First-principles data

sodium tungsten fluoride Na3WF7 [Cm] by r²SCAN+U → sizes of spin moments (with spin-orbit coupling, W) 0.96 μB, net spin moment (with spin-orbit coupling) 1.97 μB per formula unit
intermetallic Pd15PtCu4 [P4/mmm] by r2SCAN → sizes of spin moments (with spin-orbit coupling, Pd) 0.02 μB, sizes of spin moments (with spin-orbit coupling, Pt) 0.07 μB, net spin moment (with spin-orbit coupling) 0.41 μB per formula unit